At the r²SCAN level, trigonal YAlIrO6 [P-31c, No. 163] shows an occupation n_2p per O atom of 4.9 and an O 2p-band center vs. VBM (occupied states) of -3.21 eV.